compound; space group; system; theory; result
Li₂Ba₂SbAs; P-6m2; Fe-for-Li substitution (FeLi), Wyckoff 1d, x = 1/3, y = 2/3, z = 0.5; r2SCAN+rVV10 with HSE06 band edges; "zero-phonon line for electron capture in charge state +1 0.70 eV; lattice relaxation energy for electron capture by the +1 charge state 0.28 eV; average phonon energy for electron capture in charge state +1 17 meV; lower-bound estimate of the Huang–Rhys parameter S for electron trapping in charge state +1 16.7; classical electron capture barrier for charge state +1 0.16 eV; PL band maximum ħω_max for radiative capture of a CBM electron in charge state +1 0.43 eV"
NiPdB; Fdd2; -; r²SCAN; "free-carrier plasma energy without interband screening 3.62 eV; lowest bare plasma energy over all polarisations 3.26 eV; lowest plasmon excitation energy 9.74 eV; Q_LSP (−ε′/ε″) at 633 nm 0.12; α_s (opaque sample) 42 %; luminous transmittance T_lum for a 10 nm thin film 28 %"